DFT results

Q: What does r2SCAN+rVV10 give for Mn3Si2Te6 [P-31c] (at 300 K)?
A: The lattice thermal conductivity within one 100 nm grain (a) is 1.2 W/(m K), the lattice thermal conductivity within one 100 nm grain (b) is 1.2 W/(m K) and the lattice thermal conductivity within one 100 nm grain (c) is 0.78 W/(m K).

Task: estimate the r²SCAN result for Y$_2$ScAlO$_6$ [P2$_1$/c, #14] (T/K = 300).
Answer: lattice thermal conductivity within one 100 nm grain (a) 4.4 W/(m K), lattice thermal conductivity within one 100 nm grain (b) 4.1 W/(m K) and lattice thermal conductivity within one 100 nm grain (c) 4.4 W/(m K)

Task: estimate the r²SCAN result for SrZnZr2N4 [Cmcm] (at 300 K).
Answer: lattice thermal conductivity within one 100 nm grain (a) 3.8 W/(m K), lattice thermal conductivity within one 100 nm grain (b) 2.1 W/(m K) and lattice thermal conductivity within one 100 nm grain (c) 2.1 W/(m K)

Task: estimate the r²SCAN result for MgPd$_3$O$_6$ [Cmmm, #65] (T/K = 600).
Answer: lattice thermal conductivity within one 100 nm grain (a) 6.9 W/(m K), lattice thermal conductivity within one 100 nm grain (b) 6.1 W/(m K) and lattice thermal conductivity within one 100 nm grain (c) 9.2 W/(m K)

Task: estimate the r²SCAN result for YBi(PO4)2 [I-4m2] (at 600 K).
Answer: lattice thermal conductivity within one 100 nm grain (a) 2.5 W/(m K), lattice thermal conductivity within one 100 nm grain (b) 2.5 W/(m K) and lattice thermal conductivity within one 100 nm grain (c) 3.9 W/(m K)

Q: What does r²SCAN give for Y$_2$GeO$_5$ [Pnma, #62] (T/K = 600)?
A: The lattice thermal conductivity within one 100 nm grain (a) is 2.6 W/(m K), the lattice thermal conductivity within one 100 nm grain (b) is 4.5 W/(m K) and the lattice thermal conductivity within one 100 nm grain (c) is 2.5 W/(m K).

Q: What does r²SCAN give for BaTi$_2$O$_5$ [Pnma, #62] (T/K = 600)?
A: The lattice thermal conductivity within one 100 nm grain (a) is 1.5 W/(m K), the lattice thermal conductivity within one 100 nm grain (b) is 2.7 W/(m K) and the lattice thermal conductivity within one 100 nm grain (c) is 2.0 W/(m K).